Simulation summary

Crystal & Symmetry & Method & Result \\
\hline
α-PbO2 & Pbcn & r2SCAN & cell volume 164.4 Å³; number of atoms in the cell 12 \\
Cu2Ga2SeTe3 & Cm & r2SCAN & cell volume 832.3 Å³; number of atoms in the cell 32 \\
Mg4IrCu & I422 & HSE06 & cell volume 218.3 Å³; number of atoms in the cell 12; volume per atom 18.19 Å³ \\
Na2SiO3 (sodium metasilicate) & Cmc21 & vdW-DF-cx & cell volume 314.6 Å³; number of formula units Z 4; volume per atom 13.11 Å³ \\